Simulation summary

With r2SCAN, we obtain for Ge2Pd2Th [I4/mmm, no. 139] a bulk modulus B0 of 139 GPa.
Calculations on FeRuTe4 [P2/m, no. 10] with r2SCAN yield a bulk modulus B0 of 105 GPa.
With r2SCAN, we obtain for GaGe7Ti4 [I-4m2, no. 119] a bulk modulus B0 of 119 GPa.
Calculations on CaSc3In4 [R-3m] with r2SCAN yield a bulk modulus B0 of 61 GPa.